First-principles data

Q: What does r²SCAN give for Y2CrMoCSi2 (space group #8)?
A: The shortest interatomic contact is 1.868 Å.

Task: estimate the r²SCAN result for BaSiB2Se6 (space group #1).
Answer: Frohlich constant for electrons 1.48, polaronic binding energy of a conduction electron 29 meV, effective mass of the electron polaron 0.71 mₑ and average energy of the polar longitudinal-optic modes 19 meV

Task: estimate the r²SCAN result for Ta3InB2 (space group #194).
Answer: Ta 5d PDOS per atom integrated over occupied states 3.9, centre of gravity of the occupied Ta 5d states with respect to the Fermi energy -2.98 eV, In 5s PDOS per atom integrated over occupied states 1.1, centre of gravity of the occupied In 5s states with respect to the Fermi energy -5.72 eV, In 5p PDOS per atom integrated over occupied states 2.2 and centre of gravity of the occupied In 5p states with respect to the Fermi energy -3.09 eV

Task: estimate the r²SCAN result for In2Al2N3As (space group #8).
Answer: density of electronic states g(E) within roughly 0.4 eV on either side of the Fermi level 0.128 states/eV per atom and maximum zone-centre vibrational frequency of the computational cell 618.3 cm⁻¹

Q: What does PBEsol+U give for MgNb3O8 (space group Cm)?
A: The elastic tensor component C44 is 28.5 GPa, the elastic tensor component C55 is 37.6 GPa, the elastic tensor component C66 is 39.3 GPa, the elastic tensor component C15 is 0.8 GPa, the elastic tensor component C25 is -1.1 GPa and the elastic tensor component C35 is 11.8 GPa.

Q: What does DFT-LDA give for a sheet of Ni5SnSe2 (space group I4/mmm) (1 layer)?
A: The energy of cleavage is 0.34 J/m².

Q: What does r²SCAN+rVV10 give for KYCuS3 (space group #11)?
A: The unscreened Drude plasma frequency ħω_p is 1.59 eV, the minimum unscreened plasma energy over polarizations is 0.55 eV, the lowest plasmon energy ħω_pl is 1.25 eV, the photon-energy span of the clear window above the plasmon is 0.59 eV, the solar absorptance αs (opaque) is 81 % and the light transmittance τv of a 10 nm layer is 83 %.

Q: What does r²SCAN + SOC give for CsC2O2 (space group C2/m)?
A: The valence-band spin splitting is 0.00 meV, the k-linear spin-splitting coefficient of the valence band is 0.00 eV Å, the conduction-band spin splitting Δc is 0.00 meV and the conduction-band spin-splitting coefficient α is 0.00 eV Å.

Q: What does r²SCAN give for Ti8Pt (space group I4/mmm)?
A: The density of electronic states g(E) within roughly 0.2 eV on either side of the Fermi level is 1.689 states/eV per atom.

Task: estimate the r²SCAN result for a random alloy of Cu2Hg0.25Co0.75GeS4 (space group I-42m).
Answer: mean first-shell distance R for Hg–S pairs 2.54 Å and mean first-shell distance R for Co–S pairs 2.30 Å

Task: estimate the SevenNet-0 (machine-learned potential) result for the (11-20) surface plane of niobium subcarbide (Nb2C) (space group #164) (7.8 Å film).
Answer: surface energy 2.79 J/m²

Q: What does r²SCAN give for KGd4H3Br8 (space group #25) (remark: the magnetic order is undecided)?
A: The highest magnetic moment on any atom is 6.93 μ_B, the magnetization is 0.00 T and the energy by which FM order is favored over the best competing order is -23 meV per magnetic atom.

Q: What does r²SCAN + SOC give for Bi3InS6 (space group #36)?
A: The r2SCAN band gap with spin-orbit coupling is 1.18 eV.

Q: What does r²SCAN give for LaTcNiSi2 (space group I-4m2)?
A: The Ni 3d PDOS per atom integrated over occupied states is 8.8, the centre of gravity of the occupied Ni 3d states with respect to the Fermi energy is -2.34 eV, the Si 3p PDOS per atom integrated over occupied states is 2.9 and the centre of gravity of the occupied Si 3p states with respect to the Fermi energy is -3.31 eV.

Q: What does r²SCAN give for Na4Hf2Ge3O12 (space group #167)?
A: The elastic tensor component C11 is 203 GPa, the elastic tensor component C12 is 82.7 GPa, the elastic tensor component C13 is 60.1 GPa, the elastic tensor component C33 is 118 GPa, the elastic tensor component C44 is 55.4 GPa and the elastic tensor component C14 is -5.9 GPa.

Task: estimate the r²SCAN result for LaPt2Al (space group #62).
Answer: ρλ along the worst axis 24.9 ×10⁻¹⁶ Ω m²